Ba7Sr (Fm-3m) by DFT (PBEsol) → unit cell volume 1848 Å³, number of atoms in the cell 32